{"formula": "SrMgAuAg", "sg": "R3m, #160", "xc": "r2SCAN meta-GGA", "cell volume V (hexagonal axes, 12 atoms) [Å³]": 304.8}